Calculated properties

We ran GW (G0W0@r2SCAN) on delafossite CuInO2 (R-3m) and found that its quasiparticle weight at valence top is 0.68 and its quasiparticle weight at conduction bottom is 0.76. We ran GW (G0W0@HSE06) on In8As7P (F-43m) and found that its quasiparticle weight at valence top is 0.76, its quasiparticle weight at conduction bottom is 0.78 and its calculated band gap with spin-orbit coupling is 0.54 eV. When Cu2In2TeS3 (C2) is calculated with GW (G0W0@r2SCAN), the quasiparticle weight at valence top is 0.66 and the quasiparticle weight at conduction bottom is 0.73. We ran GW (G0W0@r2SCAN) on ThNI (P4/nmm) and found that its quasiparticle weight at valence top is 0.77 and its quasiparticle weight at conduction bottom is 0.79.